Simulation summary

RbKGa2O4 (Pbca, no. 61) (temperature: 300) was studied in Boltzmann equation in PET-MAD, on a structure that the potential relaxed and DFT didn't, where its coherence (tunnelling) conductivity normalised to total κL at 300 K (BTE, MLIP force constants) equals 55.45 %, its four-phonon scattering rate normalized to the total rate for heat-carrying phonons at 300 K (BTE with MLP force constants) equals 17.5 %, its Λ50 at 300 K (phonon BTE, MLIP) equals 3.5 nm, its a-axis lattice thermal conductivity at 300 K (BTE, machine-learned potential) equals 0.88 W m-1 K-1, its BTE-calculated LTC along the b axis at 300 K using a machine-learning force field (MLFF) equals 1.09 W m-1 K-1 and its lattice thermal conductivity along [001] at 300 K obtained by solving the BTE with MLIP force constants equals 1.47 W m-1 K-1.
Within Boltzmann equation in PET-MAD, on a structure that the potential relaxed and DFT didn't, HgZnTe2 (R3m, no. 160) (temperature: 300) is found to have a coherence (tunnelling) conductivity normalised to total κL at 300 K (BTE, MLIP force constants) of 2.95 %, a four-phonon scattering rate normalized to the total rate for heat-carrying phonons at 300 K (BTE with MLP force constants) of 28.7 %, a Λ50 at 300 K (phonon BTE, MLIP) of 21.6 nm, an a-axis lattice thermal conductivity at 300 K (BTE, machine-learned potential) of 2.35 W m-1 K-1, a BTE-calculated LTC along the b axis at 300 K using a machine-learning force field (MLFF) of 2.35 W m-1 K-1 and a lattice thermal conductivity along [001] at 300 K obtained by solving the BTE with MLIP force constants of 1.62 W m-1 K-1.
AuSbTe (C2/c, no. 15) (temperature: 300) was studied in Boltzmann equation in PET-MAD, on a structure that the potential relaxed and DFT didn't, where its coherence (tunnelling) conductivity normalised to total κL at 300 K (BTE, MLIP force constants) equals 5.06 %, its four-phonon scattering rate normalized to the total rate for heat-carrying phonons at 300 K (BTE with MLP force constants) equals 16.7 %, its Λ50 at 300 K (phonon BTE, MLIP) equals 22.4 nm, its a-axis lattice thermal conductivity at 300 K (BTE, machine-learned potential) equals 1.66 W m-1 K-1, its BTE-calculated LTC along the b axis at 300 K using a machine-learning force field (MLFF) equals 0.62 W m-1 K-1 and its lattice thermal conductivity along [001] at 300 K obtained by solving the BTE with MLIP force constants equals 1.86 W m-1 K-1.
Ag6SiSO8 (I41/amd, no. 141) (temperature: 300) was studied in Boltzmann equation in PET-MAD, on a structure that the potential relaxed and DFT didn't, where its coherence (tunnelling) conductivity normalised to total κL at 300 K (BTE, MLIP force constants) equals 28.01 %, its four-phonon scattering rate normalized to the total rate for heat-carrying phonons at 300 K (BTE with MLP force constants) equals 15.1 %, its Λ50 at 300 K (phonon BTE, MLIP) equals 10.5 nm, its a-axis lattice thermal conductivity at 300 K (BTE, machine-learned potential) equals 1.20 W m-1 K-1, its BTE-calculated LTC along the b axis at 300 K using a machine-learning force field (MLFF) equals 1.20 W m-1 K-1 and its lattice thermal conductivity along [001] at 300 K obtained by solving the BTE with MLIP force constants equals 1.49 W m-1 K-1.